First-principles data

When Na2UF6 (space group P-3) is calculated with r2SCAN+U, the energy difference from the first conduction band to the next with the same spin is 0.00 eV, the m_h* (DOS) is 40 m0, the hole effective density of states (Nv) at 300 K is 6.2e+21 cm⁻³ and the energy offset ΔE to the next same-spin valence band is 0.06 eV. We ran DFT-r2SCAN on CGd2GeO7 (space group P-1, triclinic) and found that its energy difference from the first conduction band to the next with the same spin is 0.00 eV, its valence-band hole effective mass is 6.6 m0, its m_h* (DOS) is 7.6 m0, its hole effective density of states (Nv) at 300 K is 5.2e+20 cm⁻³ and its energy offset ΔE to the next same-spin valence band is 0.17 eV.